First-principles data

Within PET-OMAD-S (machine-learned potential), AuAg2Sn (space group C2/m) is found to have a unit-cell volume (8 atoms) of 146.1 Å³ and a volume per atom of 18.26 Å³.
Within DFT (r2SCAN), Mg2Ti3 (space group C2/m) is found to have a unit cell volume (Z = 32) of 3086 Å³.